Computed values

monoclinic C$_6$H$_6$CuN$_8$O$_4$ in P2$_1$/c, (10$\bar{2}$) surface plane, terminated by a half-occupied layer of H over a half-occupied layer of H and CH by r²SCAN+rVV10 => magnetization integrated within the sphere around each topmost Cu atom 0.66 Bohr magnetons
BaPuO3 in Pnma, (100) surface, ending in 2 O over BaO by r²SCAN => magnetization integrated within the sphere around each topmost Pu atom 3.34 Bohr magnetons
cubic YbRh in Pm$\bar{3}$m, (100) surface plane, terminated by a half-occupied layer of Rh over Yb by r²SCAN => magnetization integrated within the sphere around each topmost Yb atom 0.53 Bohr magnetons
monoclinic SrFeF$_5$ in P2$_1$/c, (001) surface plane, terminated by F over F and F by r²SCAN+U => magnetization integrated within the sphere around each topmost Fe atom 4.02 Bohr magnetons
β-FeSO$_4$, (100) surface plane, terminated by a half-occupied layer of Fe over 3 O by r²SCAN+U => magnetization integrated within the sphere around each topmost Fe atom 3.28 Bohr magnetons
mackinawite (FeS) in P4/nmm, (001) surface, ending in S over 2 Fe by r²SCAN+rVV10 => magnetization integrated within the sphere around each topmost Fe atom 2.93 Bohr magnetons
hexagonal Laves phase TaFe$_2$, (10$\bar{1}$0) surface plane, terminated by Ta$_2$Fe over 2 Fe by r²SCAN => magnetization integrated within the sphere around each topmost Fe atom 3.02 Bohr magnetons
orthorhombic VAu$_5$ in Cmmm, (001) surface plane, terminated by a half-occupied layer of Au over VAu$_2$ by r²SCAN => magnetization integrated within the sphere around each topmost V atom 2.42 Bohr magnetons
orthorhombic (NH$_4$)$_2$VOF$_4$ in Pna2$_1$, (110) surface plane, terminated by H (out of NH$_2$O) over NHO (out of NH$_2$O) and HF by r²SCAN+U+rVV10 => magnetization integrated within the sphere around each topmost V atom 0.73 Bohr magnetons
monoclinic Gd$_2$AlGe$_2$ in C2/c, (100) surface plane, terminated by a half-occupied layer of Al over Ge by r²SCAN => magnetization integrated within the sphere around each topmost Gd atom 7.19 Bohr magnetons
orthorhombic Ti$_3$VC$_3$ in Cmcm, (001) surface plane, terminated by Ti$_3$VC$_3$ over Ti$_3$VC$_3$ by r²SCAN => magnetization integrated within the sphere around each topmost V atom 0.65 Bohr magnetons
BaPtTaO6 in P312, (11-22) surface, ending in half a plane of O over O, half a plane of O and BaPtTa by r²SCAN => magnetization integrated within the sphere around each topmost Pt atom 0.77 Bohr magnetons
EuAg5 in P6/mmm, (10-11) surface, ending in half a plane of Ag over Ag and EuAg2 by r²SCAN => magnetization integrated within the sphere around each topmost Eu atom 6.92 Bohr magnetons
monoclinic MgV$_4$O$_8$ in C2, (001) surface plane, terminated by V$_2$O$_2$ over O by r²SCAN+U => magnetization integrated within the sphere around each topmost V atom 0.88 Bohr magnetons